Simulation summary

formula, symmetry, theory, result
IrRu, P-6m2, OFR2, unit cell volume 27.55 Å³; number of formula units Z 1
AuSrO2, Cmmm, GAM, unit cell volume 266.0 Å³; number of formula units Z 4; volume per atom 16.63 Å³
Li5CuAl2, Pbam, r2SCAN, volume of the unit cell 249.0 Å³; number of formula units Z 2
Zr8Mo4O49P8, P1, r²SCAN+U, cell volume 1076 Å³; number of formula units Z 1
NaLiTe, F-43m, PBEsol, conventional cell volume (12 atoms) 329.3 Å³
Mn3Co, P4/mmm, PET-OMat-S (machine-learned potential), cell volume (4 atoms) 47.61 Å³
WTi3N6, P4/nmm, r2SCAN, cell volume V (80 atoms) 934.4 Å³
GaNa2H5, P4/mmm, HSE06, volume of the unit cell 98.78 Å³; number of atoms in the cell 8
CrAlZnO4, P4122, r²SCAN+U, unit cell volume 276.1 Å³; number of formula units Z 4
Na, R-3m, WC, "cell volume V (hexagonal axes, 3 atoms) 109.4 Å³; volume per atom 36.47 Å³"
Cu4Au5Pd, Cmmm, EAM (force field), unit cell volume (20 atoms) 294.9 Å³
Ga4B2Sb3P3, P1, PET-MAD-S 1.6 (machine-learned potential), unit cell volume 244.0 Å³; number of formula units Z 1
AlGaSTeSe, P1, LDA, unit cell volume (Z = 2) 250.5 Å³
ScCaRaSbO6, F-43m, r²SCAN-L, unit cell volume (Z = 4) 545.9 Å³
C6H4Cu2N4S2, P21/c, r²SCAN+rVV10, cell volume V (Z = 2) 459.4 Å³
InAgTl4H8, Cmmm, PBE, volume of the conventional unit cell 537.6 Å³; number of formula units Z 2; volume per atom 19.20 Å³